According to r2SCAN meta-GGA, VCrRh6 (P4/mmm) has a magnetization M of 0.00 μB per atom.

At the r2SCAN+rVV10 level, Cl$_{9}$Cu$_{2}$PuRb$_{3}$ (C2/m) shows a magnetization M of 0.27 μB per atom.

At the r2SCAN+U+rVV10 level, Ag$_{3}$Br$_{2}$Cl$_{6}$Mo (C2/m) shows a magnetization M of 0.09 μB per atom.

According to r2SCAN+U, Ba$_{2}$CrCu$_{2}$F$_{12}$ (P$\bar{1}$) has a magnetization M of 0.00 μB per atom.

According to r2SCAN meta-GGA, BLaRu (P2$_{1}$/c) has a magnetization M of 0.00 μB per atom.

At the SCAN level, Ba$_{2}$CoO$_{6}$Se (Fm$\bar{3}$m) shows a magnetization M of 0.30 μB per atom.

According to DFT (PBEsol), the (10-10) surface of FeCoNi2 (P-3m1) (8.5 Å film) has a magnetization M of 1.43 μB per atom.

According to r2SCAN+rVV10, H-phase AlNTi$_{2}$ has a magnetization M of 0.00 μB per atom.

According to r2SCAN+rVV10, BiMnSe$_{3}$ (P2$_{1}$/m) has a magnetization M of 0.80 μB per atom.

According to r2SCAN meta-GGA, Co$_{5}$Ir$_{3}$ (C2/c) has a magnetization M of 1.35 μB per atom.

At the r2SCAN meta-GGA level, ordered ZrTiGe$_{0.5}$Si$_{0.5}$ (P4mm) shows a magnetization M of 0.27 μB per atom.

At the r2SCAN+rVV10 level, CrV$_{5}$ (Cmmm) shows a magnetization M of 0.18 μB per atom.

At the r2SCAN meta-GGA level, KMn$_{6}$O$_{12}$ (I4/m) shows a magnetization M of 0.05 μB per atom.

According to r2SCAN+rVV10, Na3Ca2USe6 (C2/m) has a magnetization M of 0.00 μB per atom.

According to r2SCAN+rVV10, CuGe$_{4}$Pt$_{3}$ (Pm) has a magnetization M of 0.00 μB per atom.

According to r2SCAN meta-GGA, Ge$_{13}$MnPSi$_{17}$ (Pm) has a magnetization M of 0.00 μB per atom.